Within r²SCAN, AlGaIrRu (Pmmm) is found to have an optical dielectric constant (real part, 633 nm) of 3.9 and an ε<sub>2</sub> at 633 nm of 7.5.